Calculated properties

Formula & Space group & System & Functional & Magnetic-ion character at the poorer band edge in DMFT, set to 0 if gapless or if a wide band determines the gap [%] \\
\hline
tetragonal Ti$_{2}$W$_{8}$Mn$_{5}$ & P4$_{2}$/mnm, No. 136 & double counting: fixed, bands: pbesol, kelvin: 600 & PBEsol+DMFT at 600 K with a fixed double counting & 0.00 \\